MgAl2GeN4 (Pmn21), gap: G0W0, wavelength: 365, pitch: 164, height: 292; r²SCAN with the gap of G₀W₀@r²SCAN, with independent particles; optical constant n of the film at a wavelength of 365 nm 2.09; Im(ñ) of the film at 365 nm 0.00